We ran HSE on monoclinic Ca<sub>3</sub>Al<sub>2</sub>As<sub>4</sub> (C2/c) (+2.4% biaxial strain in the (010) plane) and found that its distance from Ca to its farthest first-shell neighbor is 3.841 angstrom and its (010) out-of-plane strain is -1.106 %.